C4H10Cl2NOP [#14] by r2SCAN+rVV10 → electron mass (along c) 9.0 m_e, electron mass (along b) 24 m_e
GdAu2S4O16 [#12] by r2SCAN meta-GGA → electron mass (along b) 3.0 m_e, electron mass (at 3° from c) 9.1 m_e
TiAl3Mg2S8 [#166] by r2SCAN meta-GGA → electron mass (in the ab plane) 2.7 m_e, electron mass (along c) 0.88 m_e
CrMn4F10 [#166] by r2SCAN+U → electron mass (in the ab plane) 0.51 m_e, electron mass (along c) 0.70 m_e
LaMn4O10B3 [#8] by r2SCAN+U → electron mass (along c) 0.46 m_e, electron mass (along b) 0.52 m_e, electron mass (normal to the bc plane) 0.64 m_e
Cs2Th(PO4)2 [I41/amd] by r2SCAN meta-GGA → electron mass (in the ab plane) 0.82 m_e, electron mass (along c) 0.43 m_e
WH2Br6 [#15] by r2SCAN+U+rVV10 → electron mass (along c) 6.2 m_e
C7H9BO3 [#14] by r2SCAN+rVV10 → electron mass (along b) 1.3 m_e, electron mass (at 17° from [101]) 11 m_e, electron mass (along [10−1]) 18 m_e